DFT results

UTiBr₆ (space group C2/m) was studied in r2SCAN+U+rVV10, where its nearest neighbours (Ti–Br) equals 2.66 Å and its nearest neighbours (U–Br) equals 2.80 Å. Within PBEsol, Cr₃WSb₈ (space group P422) is found to have an energy of mixing from CrSb2 and WSb2 in the I4/mcm structure of -5.781 meV/atom, a Poisson's ratio (Hill average) of 0.301, a longitudinal speed of sound in a polycrystal of 4.091 km/s, a transverse speed of sound in a polycrystal of 2.182 km/s and an elastic Debye temperature of 267.6 K. Within r2SCAN+rVV10 shifted to the HSE06 gap, Zn3AsI3 (space group Pm) is found to have a refractive index at 589 nm (at 25° from a) of 2.52, a refractive index at 589 nm (at 25° from c) of 2.54 and a refractive index at 589 nm (along b) of 2.55. The V(In) defect in In₂TiO₅ (space group Pnma) (4c site (0.1, 0.25, 0.08)) was studied in r2SCAN with HSE06 band edges (remark: further charges may be stable), where its unpaired electrons (charge +3) equals 0.00, its unpaired electrons (charge +2) equals 1, its unpaired electrons (charge +1) equals 2, its unpaired electrons (charge -1) equals 0.00 and its unpaired electrons (charge -3) equals 0.00. Within r2SCAN, HfVF6 (space group Fm-3m) is found to have a computed band gap of 2.42 eV. Within PBEsol, alpha-Zn₂V₂O₇ is found to have a lowest optical phonon at the zone centre (negative if imaginary) of 72.23 cm⁻¹, a mean electronic relative permittivity of 4.476 and a long-wavelength refractive index (mean over directions) of 2.116. CuRhF₆ (space group R-3) was studied in GW (G0W0@HSE06), where its distance between the two spins' valence tops equals 0.27 eV, its quasiparticle weight at valence top equals 0.61 and its quasiparticle weight at conduction bottom equals 0.55. Within r2SCAN+rVV10, Tl₃Ce₂YSe₆ (space group C2/m) is found to have a volume of 30.2 Å³ per atom. ErSi (space group Cmcm) was studied in r2SCAN, where its shear modulus equals 72.4 GPa, its Young's modulus equals 175 GPa, its Poisson ratio equals 0.21, its density equals 7.79 g/cm³, its hydrostatic bulk modulus equals 99.4 GPa and its universal anisotropy index equals 0.49. In experiments on it, the density is 7.852 g/cm³ (TlI type, X-ray). Y₂GeO₄(CO₃) (space group P-1) was studied in r2SCAN, where its volume equals 11.9 Å³ per atom. Ca₂In (space group Pnma) was studied in r2SCAN, where its interband ε2 (3 eV) equals 5.4 and its interband ε2 (5 eV) equals 3.6. Within r2SCAN, BaMgZnSn₂ (space group I-4m2) is found to have an absorption of a small sphere in water (400 to 700 nm) of 12 μm²/μm³ and an absorption of a small sphere in water (700 to 1350 nm) of 3.9 μm²/μm³.